Computed values

r²SCAN and r²SCAN+rVV10 gives hafnium disulfide (R-3m) a highest infrared-active longitudinal optical mode frequency of 328 1/cm.

r²SCAN and HSE06 gives Ca2YRuO6 (P2_1/c) a highest infrared-active longitudinal optical mode frequency of 741 1/cm.

r2SCAN predicts that Y2SiO4Se (Pbcm) has a highest infrared-active longitudinal optical mode frequency of 999 1/cm.

r2SCAN predicts that palladium(II) selenide (P4_2/mbc) has a highest infrared-active longitudinal optical mode frequency of 266 1/cm.